DFT results

| compound | symmetry | functional | λ⟨ω²⟩ (r2SCAN, with any SOC correction) [meV²] | ω_log (r2SCAN, with any SOC correction) [meV] |
|---|---|---|---|---|
| Sr-Pd-In compound SrPdIn | Pnma | DFT (r2SCAN) | 38 | 9.6 |